r2SCAN+rVV10 predicts that CdF₅Tl₃ (space group P4/nmm) has a unit-cell volume of 337.3 Å³ and a number of formula units Z of 2. SevenNet-0 (machine-learned potential) gives NiTe₂Zr₆ (space group P6̄2m) a unit-cell volume of 192.2 Å³ and a number of atoms in the cell of 9.